Computed values

Calculations on a gallium vacancy next to zinc substituting for gallium in zinc-blende gallium monophosphide with DFT-HSE06 (remark: the host may rearrange around Zn_Ga–v_Ga(-2); Zn_Ga–v_Ga can rearrange into a lower defect; v_Ga can rearrange into a lower defect) yield a binding energy of the complex (> 0 is attractive) for (Zn<sub>Ga</sub>–V<sub>Ga</sub>)′′ formed from Zn<sub>Ga</sub>′ + V<sub>Ga</sub>′ of -0.05 eV.
With DFT-r2SCAN, we obtain for Na2PtO3 (Fddd) a m<sub>e</sub>* of 2.00 m0.
With r2SCAN with HSE06 band edges, we obtain for Mg on Na's site in KNa2YSi6O15 (Imma) (in the growth that favours it most) (remark: further charges may be stable) a defect formation energy at the valence band maximum (q = +1) of -4.08 eV and a defect formation energy at the valence band maximum (q = -1) of 9.10 eV.
Calculations on CaGe<sub>3</sub>S<sub>4</sub> (Pm, #6) with r2SCAN+rVV10 yield an electron effective mass for density of states calculations of 0.50 m0, a N<sub>c</sub> at room temperature of 8.9e+18 cm⁻³, a CB1–CB2 separation of 0.53 eV, a valence-band hole effective mass of 0.54 m0, a hole density-of-states effective mass of 0.99 m0 and an effective density of states for holes at room temperature of 2.5e+19 cm⁻³.
Calculations on Mg<sub>2</sub>NiO<sub>3</sub> (magnesium nickel oxide) (Immm, #71) (-1.5% uniaxial strain parallel to [100]) with PBE0-1/3 yield a computed band-gap energy of 7.26 eV.
Calculations on NaInSnBr<sub>4</sub> (sodium indium tin bromide) (P2<sub>1</sub>/m, #11) with r2SCAN+rVV10 yield an energy above the convex hull of 115 meV per atom, an E<sub>coh</sub> per atom of 2.86 eV atom⁻¹, a density of 4.20 g cm⁻³ and a ΔE<sub>f</sub> with SOC of -0.967 eV atom⁻¹.
Calculations on RuTi<sub>2</sub>O<sub>6</sub> (ruthenium titanium oxide) (P312, #149) with DFT-HSE06 yield a maximum site-projected spin moment of 1.444 μ_B.
Calculations on VN3S2Cl2 (P-1) with r2SCAN+rVV10 yield a Bader partial charge averaged over V sites of 1.98 e, a Bader partial charge averaged over N sites of -1.38 e, a Bader partial charge averaged over S sites of 1.65 e and a Bader partial charge averaged over Cl sites of -0.57 e.